DFT results

[r²SCAN] BaAgF4 in #63: states at the Fermi level = 0.26 per eV per atom
[r²SCAN+rVV10] USbSe in #129: states at the Fermi level = 0.57 per eV per atom
[r²SCAN] Ho5Si3C in P63/mcm: states at the Fermi level = 0.70 per eV per atom
[r²SCAN] Y5Zr in #38: states at the Fermi level = 1.16 per eV per atom
[r²SCAN] LaNiGe in I41md: states at the Fermi level = 0.75 per eV per atom
[r²SCAN] Sc2Hf2Co3 in #166: states at the Fermi level = 0.46 per eV per atom
[r²SCAN] BaIr3Si2 in #191: states at the Fermi level = 0.29 per eV per atom
[r²SCAN] Ca4PtAu2 in R-3m: states at the Fermi level = 0.57 per eV per atom
[r²SCAN] SrPd3Au9 in #12: states at the Fermi level = 0.33 per eV per atom
[r²SCAN] TiFeCuAl in #216: states at the Fermi level = 0.60 per eV per atom
[r²SCAN] VRu4Si3 in #123: states at the Fermi level = 0.17 per eV per atom
[r²SCAN] Tb4RhIn in #216: states at the Fermi level = 0.56 per eV per atom